Simulation summary

[r2SCAN+rVV10] film of P6₃/mmc Tm(0001) on P4₂/mnm MgF₂(100): shortest distance across = 2.18 Å, interface dipole = -0.628 eV